First-principles data

crystal  space group  system  theory  remark  result
Rb2Zr(IO3)6  R-3  at 300 K  r²SCAN  -  cubic anharmonic force as a percentage of the harmonic force at classical thermal displacements 16; 100 × τ_4ph⁻¹/τ_total⁻¹ for heat-carrying modes 12; percentage contribution of tunneling to thermal conductivity 32
monoclinic Ag2Ba2S3  C2/m  -  r²SCAN+rVV10  -  EFG Vzz (Ag) 7.95 ×10²¹ V/m²; electric field gradient asymmetry η at the silver nucleus 0.12; EFG Vzz (Ba) 7.96 ×10²¹ V/m²; electric field gradient asymmetry η at the barium nucleus 0.06; Ba NQCC (absolute value) 45.4 MHz; highest NQR transition frequency for Ba 22.7 MHz
amorphous Ga2O3  -  Nb on Ga's site, mean over sites  HSE06  this method failed its lab check; a learned potential made the glass; only 2 of 6 sites gave a value  effective Hubbard correlation energy U of the defect in the 0 charge state 0.79 eV
tetragonal Cu6CaAs2  P4/mmm  -  r²SCAN  -  free-carrier plasma energy without interband screening 5.29 eV; smallest principal value of unscreened ħω_p 5.24 eV; lowest plasmon energy ħω_pl 14.86 eV; Q_LSP (−ε′/ε″) at 633 nm 0.35; solar absorptance αs (opaque) 41 %; T_lum (film thickness 10 nm) 38 %
orthorhombic AlY2S  Cmcm  -  r²SCAN  -  free-carrier plasma energy without interband screening 3.14 eV; smallest principal value of unscreened ħω_p 2.48 eV; lowest plasmon energy ħω_pl 13.13 eV; Q_LSP (−ε′/ε″) at 633 nm 0.24; solar absorptance αs (opaque) 47 %; T_lum (film thickness 10 nm) 44 %
trigonal RuMnTlO6  P312  -  r²SCAN  -  Néel temperature 66 K; mean-field transition temperature TMF 163 K; Weiss temperature θW -217 K
monoclinic V4Ni2O9  Cc  -  r²SCAN+U  -  band gap pressure coefficient -7.6 meV/GPa; calculated dE_g/d ln V 1.60 eV; calculated volume deformation potential of the minimum direct band gap 1.82 eV; logarithmic derivative of the magnetic moment with respect to volume 0.19; B 211 GPa
Bi2CuO4  I4cm  at 300 K  r²SCAN  -  a-axis lattice thermal conductivity of a single 100 nm grain 3.4 W/(m·K); b-axis lattice thermal conductivity of a single 100 nm grain 3.4 W/(m·K); lattice thermal conductivity κL of an individual 100 nm crystallite along the c axis 4.9 W/(m·K)
monoclinic HfTlH2Cl8  C2/m  -  r²SCAN+rVV10  -  first-neighbor distance r(H–Cl) 1.33 angstrom; first-neighbor distance r(Hf–Cl) 2.43 angstrom; first-neighbor distance r(Tl–Cl) 2.77 angstrom
triclinic Sn2FeZnO6  P1  -  r²SCAN+U  -  magnetization M 0.0 μB/atom
monoclinic C10H10CuN4O6  P2_1/c  -  r²SCAN+rVV10  -  average volume per atom 9 Å³/atom
cubic Cr4MgCuSe8  F-43m  -  r²SCAN  -  plasma frequency ωp 1.60 eV; vF,rms 2.35 ×10⁵ m/s; ρλ 46.5 ×10⁻¹⁶ Ω m²; spin polarization P of the electric current 62 %
monoclinic Ag2RhBa4  C2/m  -  r²SCAN  -  plasma frequency ωp 2.21 eV; vF,rms 3.65 ×10⁵ m/s; ρλ 39.2 ×10⁻¹⁶ Ω m²; minimum plasma frequency 1.78 eV; max. plasma freq. 2.41 eV; ρ0λ along the best axis 32.3 ×10⁻¹⁶ Ω m²
orthorhombic GaCsSCl2  Immm  -  HSE06  -  E_f -1.5 eV per atom
monoclinic W2InLiO8  C2/c  copper on the lithium site (Cu_Li), 1 in 4  HSE06  -  calculated max. energy gap near EF 1.990 eV; calculated energy separation between the highest filled and lowest empty states 1.990 eV
MgAl2SnN4  Pmn21  (110) surface  r²SCAN  -  surface ionization energy 5.4 eV
tetragonal SnPdMg5  P4/mmm  -  HSE06  -  average volume per atom 21 Å³/atom
triclinic CaZn2As2O8  P-1  -  r²SCAN  -  electron effective mass 0.43 mₑ
rhombohedral Al4ZnP4S  R3m  -  LDA  -  hole conductivity effective mass (directional harmonic mean) 0.422 mₑ
trigonal Pr2O2Se  P-3m1  at 600 K  r²SCAN  -  a-axis lattice thermal conductivity of a single 100 nm grain 5.1 W/(m·K); b-axis lattice thermal conductivity of a single 100 nm grain 5.1 W/(m·K); lattice thermal conductivity κL of an individual 100 nm crystallite along the c axis 3.4 W/(m·K)
triclinic Ba7AgB6O18  P-1  -  r²SCAN  -  average phonon frequency of the Ag atoms 182 cm^-1; average phonon frequency of the Ba atoms 95 cm^-1; average phonon frequency of the B atoms 854 cm^-1; average phonon frequency of the O atoms 426 cm^-1
tetragonal Hf2Ba3O7  I4/mmm  -  revPBE0  -  calculated lowest direct bandgap 6.063 eV
CaF2  Pnma  interstitial Cu, in the growth that favours it most  r²SCAN with HSE06 band edges  further charges may be stable  defect formation energy at mid-gap 4.11 eV
Ba5Ga2Se8  Cmce  -  r²SCAN+rVV10  -  electron effective mass 0.59 mₑ